## BaIr [R3̄m, #166]
DFT-PBEsol results
volume of the unit cell (hexagonal axes, 12 atoms): 426.6 Å³
volume per atom: 35.55 Å³

## NiAuPd₂In₂ [P3m1, #156]
BLYP results
cell volume V: 107.8 Å³
number of atoms in the cell: 6